Calculated properties

Calculations on MnIn2Se2S2 in C2 with r2SCAN+rVV10 and PBEsol+U (remark: signs depend on the cell's orientation) yield a piezoelectric strain constant d34 of 7.2 pC/N and a piezoelectric strain constant d36 of 3.5 pC/N.

With r2SCAN meta-GGA, we obtain for tetragonal Sm5Ga3 in I4/mcm, no. 140 a DOS at the Fermi level of 0.84 per eV per atom.

Calculations on N on O's site in Ag6SiO4(SeO4) in I41/amd (site 16h at 0 0.06 0.82) with r2SCAN with HSE06 band edges yield a number of unpaired spins in charge state 0 of 1.

Calculations on tetragonal MgZnTe2 in P-4m2, no. 115 (under biaxial strain of -2.25% in the (001) plane) with DFT (PBEsol) yield a lowest optical phonon frequency at Γ (imaginary shown as negative) of 36.33 cm⁻¹, a direction-averaged optical dielectric constant of 7.149, a long-wavelength refractive index n∞ averaged over polarisation directions of 2.674 and a linear birefringence (e-ray index minus o-ray index) of -0.021.

Calculations on rhombohedral GeTiSe3 in R-3, no. 148 with SevenNet-0 (machine-learned potential) (remark: doubtful: it includes the strain energy of another functional's geometry) yield a formation enthalpy of -0.71 eV atom⁻¹.

Calculations on trigonal Rb3LiZn2F9 in P-3m1, no. 164 with r2SCAN meta-GGA yield a plasma energy ħω_p of 0.87 eV, a vF,rms of 1.44 ×10⁵ m/s, an electrical resistivity times electron MFP of 97.8 ×10⁻¹⁶ Ω m², a lowest plasma frequency ωp of 0.53 eV, a largest principal value of ωp of 1.00 eV and a ρλ product along the best axis of 75.7 ×10⁻¹⁶ Ω m².

Calculations on holes in triclinic CaAgP3O9 in P-1, no. 2 with HSE06+SOC (remark: The holes are so heavy that they may hop rather than move in bands, which the calculation assumes) yield a (S²σ/τ)_max at T = 300 K of 5.1 ×10¹⁰ W/(m K² s), a (S²σ/τ)_max at T = 600 K of 4.8 ×10¹⁰ W/(m K² s) and a (S²σ/τ)_max at T = 900 K of 4.1 ×10¹⁰ W/(m K² s).

With r2SCAN meta-GGA, we obtain for monoclinic Ca8AgSn2 in C2/m, no. 12 a plasma energy ħω_p of 2.23 eV, a vF,rms of 3.57 ×10⁵ m/s, an electrical resistivity times electron MFP of 36.8 ×10⁻¹⁶ Ω m², a lowest plasma frequency ωp of 1.81 eV, a largest principal value of ωp of 2.75 eV and a ρλ product along the best axis of 24.3 ×10⁻¹⁶ Ω m².

With r2SCAN+rVV10, we obtain for I4/mcm TiSb2(110) on Fm-3m Ba2MgWO6(111) a shortest interatomic distance across the interface of 2.07 Å and an interface dipole (ID) of 2.57 eV.

With r2SCAN+U+rVV10, we obtain for triclinic Cs4FeO3 in P-1, no. 2 an average spin moment per Fe atom including induced moments of 4 μB.

Calculations on La2CoAg in Amm2 with r2SCAN+SOC yield an orbital moment μL of Co for spins parallel to the c axis of 0.077 μB and a Co orbital moment for magnetization along the b axis of 0.072 μB.

With r2SCAN+U shifted to the HSE06 gap, we obtain for monoclinic CsCrP2O7 in P21/c, no. 14 a long-wavelength limit of the optical refractive index n∞ of 1.68, a high-frequency dielectric constant ε∞ of 2.82, a 589 nm refractive index of 1.70, a birefringence in the long-wavelength limit of 0.024, a Δn at 589 nm of 0.027 and an Abbe number of 54.